Mg4Ta2Pd3Pt3 (Pmma), 2 + 2 superlattice
functional: HSE06
calculated band gap: 0.00 eV

monoclinic HfO2, pair made of a Nb-for-Hf substitution and an O-site vacancy
functional: HSE06
net spin moment (charge +3): 0 μB
net spin moment (charge +2): 1 μB
net spin moment (charge +1): 0 μB
net spin moment (charge 0): 1 μB
net spin moment (charge -1): 2 μB
net spin moment (charge -2): 1 μB

Ti(10-10) [P6_3/mmc] on a CuGaO2(01-12) [R-3m] substrate
functional: r2SCAN+rVV10 with HSE06 band edges
remark: this method failed a lab check: a barrier's change between two metals on one substrate
electron barrier: 1.15 eV
hole barrier: 1.29 eV

F1 O1 V1 (Pmn2_1)
functional: r2SCAN + SOC
spin magnetisation: 0.71 T

Ba5PtAs2O (Cmc21)
functional: r2SCAN+rVV10
elastic constant (C11): 74.4 GPa
elastic constant (C12): 30.0 GPa
elastic constant (C13): 33.5 GPa
elastic constant (C22): 43.6 GPa
elastic constant (C23): 20.0 GPa
elastic constant (C33): 36.7 GPa

Ag1 Au1 Ca2 Sb2 (Pm), antimony-121 Mössbauer spectra
functional: r2SCAN+rVV10
mean isomer shift against InSb: 0.91 mm/s

Ag2 Hg1 S2 Se2 Si1 (Fmm2), As-for-S substitution, on 1 of 8 sublattice sites
functional: PET-OMAD-S (machine-learned potential)
substitution energy: 1.30 eV

orthorhombic HoCrO3
functional: r2SCAN+rVV10
volume: 10.7 Å³ per atom